{"compound": "Bi₇Nb₃O₁₈", "space_group": "P1, #1", "method": "r²SCAN shifted to the HSE06 gap", "direct absorption onset at α = 1 μm⁻¹ [eV]": 3.61, "computed absorption onset energy minus bandgap [eV]": 0.36, "direct absorption onset at α = 10 μm⁻¹ [eV]": 4.14, "direct optical absorption coefficient α at λ = 589 nm [per μm]": 0.00, "ideal solar cell efficiency for a 0.5 μm thick absorber with direct absorption only [%]": 0.9}
{"compound": "Na₃SbO₃", "space_group": "I4̄3m, #217", "system": "Te atom occupying a Sb lattice site (Te_Sb)", "method": "r²SCAN with HSE06 band edges", "0–0 transition energy for hole capture starting from charge state 0 [eV]": 2.71, "Franck–Condon relaxation energy on hole trapping by the 0 charge state [eV]": 0.83, "average phonon energy for hole capture in charge state 0 [meV]": 55, "lower limit on the Huang–Rhys factor for hole capture by a center of charge 0": 15.1, "classical NMP hole-capture barrier (initial charge state 0) [eV]": 1.07, "peak photon energy emitted if hole capture by the 0 charge state is radiative [eV]": 1.88}
{"compound": "KBiS2", "space_group": "R-3m", "method": "r²SCAN+rVV10", "average Bader charge of K [e]": 0.80, "average Bader charge of Bi [e]": 1.38, "average Bader charge of S [e]": -1.09}
{"compound": "Cu₂CdSiTe₂S₂", "space_group": "C2, #5", "method": "HSE06+D3", "magnetization M [Bohr magnetons per atom]": 0.00}
{"compound": "Ba8Al10O5(BO3)12", "space_group": "P-1", "method": "r2SCAN meta-GGA", "effective mass mn* for electrons 15° away from [111̄] [mₑ]": 0.53, "effective mass mn* for electrons 12° away from [11̄0] [mₑ]": 0.56, "effective mass mn* for electrons 8° away from [111] [mₑ]": 0.60}
{"compound": "Pm-3m LaCd(100) on P42/nmc ZrO2(001)", "method": "r²SCAN+rVV10", "remark": "this method failed a lab check: work of separation", "work of separation W_sep [J m⁻²]": 1.66}
{"compound": "Y₄TeSe₂", "space_group": "R3̄m, #166", "system": "neutral Se self-interstitial (Seᵢ), 28-atom cell", "method": "MS0", "density of states within about 0.4 eV of the Fermi energy [states/eV per atom]": 0.456}
{"compound": "Pu₃HfO₇", "space_group": "Cmcm, #63", "method": "r²SCAN+U", "Bader volume averaged over Pu sites [Å^3]": 17.2, "Bader volume averaged over Hf sites [Å^3]": 10.2, "Bader volume averaged over O sites [Å^3]": 13.6}
{"compound": "CsCrVI6", "space_group": "P312", "method": "r²SCAN+U+rVV10", "electron band mass [mₑ]": 7.80}
{"compound": "amorphous Al58B28P14 oxide", "method": "r²SCAN with HSE06's shift", "remark": "a learned potential made the glass", "computed Tauc gap [eV]": 6.534, "optical constant n at 633 nm": 1.553}
{"compound": "Ba2Pt6BSb", "space_group": "R-3m", "method": "r2SCAN meta-GGA", "lightness (L*)": 79, "CIELAB a*": -2, "b* coordinate in CIELAB colour space": 7, "C* (CIELAB color)": 7}
{"compound": "BiCr₂SbO₈", "space_group": "Cmmm, #65", "method": "r²SCAN+U", "E above hull [meV/atom]": 77, "ρ_calc [g/cc]": 6.91, "formation energy with SOC [eV atom⁻¹]": -1.727}
{"compound": "Ta₂Te", "space_group": "P4/nmm, #129", "method": "PBEsol with spin–orbit coupling", "SC gap [meV]": 0.38, "spread in the pairing gap Δ [%]": 31, "London penetration depth λL [nm]": 100, "SC coherence length (ξ) [nm]": 86, "phonon-enhanced Sommerfeld coefficient [mJ/(K² mol of formula units)]": 9.1, "electronic density of states N(EF) for both spin directions [per eV per atom]": 0.79}
{"compound": "TaCo₂B₂", "space_group": "Cmc2₁, #36", "method": "r2SCAN meta-GGA", "EFG Vzz (Ta) [×10²¹ V/m²]": 5.36, "Ta quadrupolar asymmetry parameter ηQ": 0.12, "magnitude of the Ta quadrupole coupling constant [MHz]": 411, "highest nuclear quadrupole resonance frequency of tantalum [MHz]": 87.9}
{"compound": "HfZr₂S₆", "space_group": "R3̄, #148", "system": "free-standing 2D crystal, 2 layers", "method": "r²SCAN+D3(BJ)", "cleavage energy [J m⁻²]": 0.35}
{"compound": "Mn₅Ga₃", "space_group": "P4/mmm, #123", "method": "r2SCAN meta-GGA", "cell volume per atom [Å^3/atom]": 14.0}